First-principles data

Cd2Si (Fm-3m) by PET-OMAD-S (machine-learned potential) => formation enthalpy 0.19 eV atom⁻¹
MnS₂Sb (R3̄m, rhombohedral) by DFT-r2SCAN => Im ε_inter at ħω = 3 eV 8.6, Im ε_inter at ħω = 5 eV 5.2
CaInO₅Ta (C2/c, monoclinic) by DFT-r2SCAN => m* of holes at 11° from the normal to (100) 2.1 m0, effective hole mass along a direction tilted 11° from the c axis 4.4 m0
ordered MoTe₁.₅Se₀.₅ (P3m1, trigonal) by r2SCAN+rVV10 => incompressibility 42 GPa
amorphous SrTiO (atomic ratio Sr:Ti:O = 20:20:60), point defect Fᵢ, mean over sites by DFT-HSE06 (remark: this method missed its lab check; a learned potential made the glass) => vertical level position in the gap measured from E_V, charge change 0 to -1 3.01 eV, E_C − E_t, vertical transition 0 → -1 1.83 eV
Li2TeI6 (P-31m) by MACE-MPA-0+D3(BJ) (machine-learned potential) => C44 4.10 GPa, Poisson's ratio (Voigt–Reuss–Hill average) 0.275
CoCuHfNi (Pmmm, orthorhombic) by DFT-r2SCAN => cell volume per atom 12.8 A^3/atom
Al₃Ba (Pmma, orthorhombic) by DFT-r2SCAN => spectral reflectance R(λ) at 450 nm 63 %, spectral reflectance R(λ) at 550 nm 63 %, spectral reflectance R(λ) at 633 nm 60 %, spectral reflectance R(λ) at 650 nm 60 %